| Formula | Space group | Method | Unit cell volume [Å³] | Number of atoms in the cell |
|---|---|---|---|---|
| Au-Ag-In compound Au4Ag5In | C2/m, no. 12 | DFT (PBEsol) | 343.3 | 20 |